DFT results

compound	space group	system	functional	remark	result
α-Tb2S3	-	Hf_Tb, 4c site (0.01, 0.25, 0.19), most favorable growth conditions for this defect	r²SCAN with HSE06 band edges	-	charge-state +1 formation energy (EF at the VB maximum) -1.34 eV; charge-state 0 formation energy (EF at the VB maximum) -0.04 eV
Mo2O4(P2O7)	Pnma	V_O, 4c site (0.05, 0.25, 0.08), most favorable growth conditions for this defect	r²SCAN with HSE06 band edges	further charges may be stable	charge-state +2 formation energy (EF at the VB maximum) -3.59 eV; charge-state +1 formation energy (EF at the VB maximum) -1.66 eV; charge-state 0 formation energy (EF at the VB maximum) 1.65 eV
Ca6Sb2AsP	P21/c	O on Sb's site, in the growth that favours it most	r²SCAN+rVV10 with HSE06 band edges	-	charge-state +1 formation energy (EF at the VB maximum) 1.18 eV; charge-state 0 formation energy (EF at the VB maximum) 2.31 eV; charge-state -1 formation energy (EF at the VB maximum) 3.95 eV
Zn5TeSe4	I-4m2	F on Te's site, in the growth that favours it most	r²SCAN with HSE06 band edges	-	charge-state +1 formation energy (EF at the VB maximum) -0.15 eV; charge-state 0 formation energy (EF at the VB maximum) 1.66 eV; charge-state -1 formation energy (EF at the VB maximum) 2.66 eV
podlesnoite (BaCa2(CO3)2F2)	-	H_i, in the growth limit that most favours this defect	r²SCAN with HSE06 band edges	-	charge-state +1 formation energy (EF at the VB maximum) -1.41 eV; charge-state -1 formation energy (EF at the VB maximum) 6.12 eV
Na2Mg2NiH6	Pnma	Ni vacancy, in equilibrium with the phases into which the crystal would decompose	r²SCAN with HSE06 band edges	-	charge-state +2 formation energy (EF at the VB maximum) 0.80 eV; charge-state +1 formation energy (EF at the VB maximum) 1.59 eV; charge-state 0 formation energy (EF at the VB maximum) 0.90 eV; charge-state -1 formation energy (EF at the VB maximum) 3.55 eV; charge-state -2 formation energy (EF at the VB maximum) 6.29 eV
post-perovskite MgGeO3	-	V_O, 8f site at (0, 0.37, 0.56), most favorable growth conditions for the defect	r²SCAN with HSE06 band edges	further charges may be stable	charge-state +2 formation energy (EF at the VB maximum) -3.94 eV; charge-state +1 formation energy (EF at the VB maximum) -0.82 eV; charge-state 0 formation energy (EF at the VB maximum) 2.05 eV; charge-state -1 formation energy (EF at the VB maximum) 6.60 eV; charge-state -2 formation energy (EF at the VB maximum) 11.13 eV
GeSi2O6	C2/c	P_Si, in the growth limit that most favours this defect	r²SCAN with HSE06 band edges	-	charge-state +1 formation energy (EF at the VB maximum) -3.33 eV; charge-state 0 formation energy (EF at the VB maximum) 1.86 eV; charge-state -1 formation energy (EF at the VB maximum) 6.77 eV
Al2(CN2)3	R-3c	Ti_Al, chemical potential limit: equilibrium with host decomposition phases	r²SCAN with HSE06 band edges	-	charge-state +1 formation energy (EF at the VB maximum) -1.28 eV; charge-state 0 formation energy (EF at the VB maximum) 0.99 eV; charge-state -1 formation energy (EF at the VB maximum) 4.83 eV; charge-state -2 formation energy (EF at the VB maximum) 9.51 eV
ordered PbZr0.5Ti0.5O3	P4mm	Bi_Pb, in the growth limit that most favours this defect	r²SCAN with HSE06 band edges	further charges may be stable	charge-state +1 formation energy (EF at the VB maximum) -1.73 eV
SrBe3O4	P-62c	interstitial H, in the growth that favours it most	r²SCAN with HSE06 band edges	-	charge-state +1 formation energy (EF at the VB maximum) -1.45 eV; charge-state -1 formation energy (EF at the VB maximum) 4.77 eV
h-BN	-	Ca_B, in the growth limit that most favours this defect	r²SCAN+rVV10 with HSE06 band edges	-	charge-state +1 formation energy (EF at the VB maximum) 4.06 eV; charge-state 0 formation energy (EF at the VB maximum) 5.52 eV; charge-state -1 formation energy (EF at the VB maximum) 8.02 eV